Calculated properties

compound  space group  case  theory  result
YAg2  I4/mmm, No. 139  -  DFT-r2SCAN  bulk modulus 83 GPa
La8CoRuRh2  P2/m, No. 10  (010) facet, terminated by a half-occupied layer of La2Co over La2Rh  DFT-r2SCAN  tensile surface stress averaged over directions 0.5 N/m